DFT results

| Formula | Symmetry | Case | Method | Result |
|---|---|---|---|---|
| BiSb7Te12 | C2/m, #12 | tin atom occupying a bismuth lattice site | HSE06 hybrid DFT | ε(0/−) − E_v 0.00 eV; E_c − ε(0/−) 0.48 eV |
| Ru2AlSi | Fm-3m, #225 | uniaxially strained by +1% along [110], zero transverse strain | HSE06 hybrid DFT | lowest zone-center optical phonon frequency (negative if imaginary) 208.5 cm^-1 |
| Cd3SbBr3 | Pm, #6 | mercury atom occupying a cadmium lattice site (site 1 of 3), site fraction 1/12 | HSE06 hybrid DFT | calculated maximum gap around the Fermi energy 1.336 eV; calculated energy gap between occupied and unoccupied states 1.336 eV |
| LiIrSn4 | I4/mcm, #140 | - | r2SCAN meta-GGA | absorptive part of the interband relative permittivity at 0.5 eV 24; absorptive part of the interband relative permittivity at 0.75 eV 19; absorptive part of the interband relative permittivity at 1 eV 24; absorptive part of the interband relative permittivity at 1.25 eV 35; absorptive part of the interband relative permittivity at 1.5 eV 39; absorptive part of the interband relative permittivity at 2 eV 28 |
| Sr6AgZn5 | Cmmm, #65 | - | r2SCAN meta-GGA | electron occupation of the 4d subshell per silver atom 9.9; centroid of the occupied Ag 4d PDOS (E_F = 0) -4.81 eV; electron occupation of the 3d subshell per zinc atom 10; centroid of the occupied Zn 3d PDOS (E_F = 0) -7.18 eV |
| SrCu2 | P6/mmm, #191 | - | DFT-LDA | electronic density of states near the Fermi level (within about 0.2 eV) 0.370 states/eV per atom; avg. Fermi velocity v_F 6.908 10⁵ m/s; Voigt–Reuss–Hill shear modulus 28.58 GPa; E_Hill 74.17 GPa; elastic stiffness coefficient c11 112.7 GPa; elastic stiffness coefficient c12 58.09 GPa |
| CaCu3Ir4O12 | Im-3 | - | r2SCAN meta-GGA | mean local plus induced spin moment per Cu atom 0.57 μ_B; mean local plus induced spin moment per Ir atom 0.65 μ_B |
| Ho2Nb3Ge4 | Pnma, #62 | - | r2SCAN meta-GGA | mean atomic volume 18.7 Å3/atom |